Formula & Symmetry & System & Theory & Unpaired electrons (charge +2) & Unpaired electrons (charge +1) & Unpaired electrons (charge 0) & Unpaired electrons (charge -2) \\
\hline
Ca₄P₆O₁₉ & P-1 & sulfur incorporated on the oxygen sublattice, on the 2i (0.18, 0.97, 0.44) site & r2SCAN with HSE06 band edges & 0.00 & 1 & 0.00 & 0.00 \\